DFT results

When In8P7As (space group R3) is calculated with GFN1-xTB (tight binding), the volume of the conventional unit cell (hexagonal axes) is 1143 Å³ and the number of atoms in the cell is 48.

We ran PET-OMat-S (machine-learned potential) on Co3NiCu2 (space group P4mm) and found that its volume of the conventional unit cell is 66.98 Å³ and its number of atoms in the cell is 6.

We ran r²SCAN on In2Al2PAs3 (space group P3m1) and found that its volume of the conventional unit cell is 199.3 Å³, its number of formula units Z is 1 and its volume per atom is 24.91 Å³.

We ran r2SCAN+D3(BJ) on In3Al2Sb5 (space group I-4m2) and found that its volume of the conventional unit cell is 645.8 Å³ and its number of formula units Z is 2.